{"compound": "tetragonal Al2SSe2", "space_group": "I4_1md", "method": "hybrid DFT (HSE06)", "computed lowest direct bandgap [eV]": 3.603}
{"compound": "tetragonal Cr2Sc2Ba3As2O5", "space_group": "I4/mmm", "method": "DFT (r2SCAN)", "maximum spin moment within an atomic sphere [Bohr magnetons]": 3.19}